cubic Ru1 Se2 (Pa-3, no. 205)
functional: DFT (r2SCAN)
Froehlich coupling parameter of the electron polaron: 0.143
electron polaron binding energy: 5.1 meV
electron polaron mass: 0.33 m_0
valence-band Fröhlich constant: 0.281
hole polaron stabilization energy: 10 meV
m* (hole polaron): 1.3 m_0

monoclinic I5 La1 Sr1 (P2₁/m, no. 11)
functional: r2SCAN+rVV10
ΔE_hull: 49 meV atom⁻¹
E_coh per atom: 3.72 eV atom⁻¹
volumetric mass density: 4.81 g cm⁻³
ΔH_f (incl. SOC): -1.780 eV atom⁻¹

hexagonal Ge2 Mn1 Zr6 (P-62m, no. 189)
functional: DFT (r2SCAN)
Mn magnetic moment: 2.76 μ_B

AgAlO2 (P63/mmc), Se substituting for O, 1 in 16
functional: DFT (r2SCAN)
calculated largest energy gap near the Fermi level: 1.553 eV
calculated electronic gap between occupied and empty levels: 1.553 eV
measured: undoped AgAlO2 (β, cristobalite type): band gap 2.83 eV